crystal  symmetry  theory  average volume per atom [A^3/atom]
V2Co2Pt  P4/mbm  DFT-r2SCAN  12.2
SrFe4Sb12  Im-3  DFT-r2SCAN  23.1